Calculated properties

ZrNi₄Ag (space group F4̄3m, cubic) was studied in PET-OMAD-S (machine-learned potential), where its conventional cell volume (24 atoms) equals 307.0 Å³. CoNiSi₄ (space group C2/m, monoclinic) was studied in GFN1-xTB (tight binding), where its unit cell volume (Z = 4) equals 340.0 Å³.